Calculated properties

| Formula | Space group | Theory | Magnetic moment per formula unit [μB] |
|---|---|---|---|
| Mn₂BaP₂ | I4/mmm | r2SCAN meta-GGA | 0.00 |
| ZnCo₄Ti₃ | R3̄m | DFT (PBEsol) | 1.75 |